With BEEF-vdW against the same mixture relaxed again, we obtain for W6B (Cmcm) (compare: mixture) an energy in BEEF-vdW above the mixture of its competing phases of 16 meV per atom.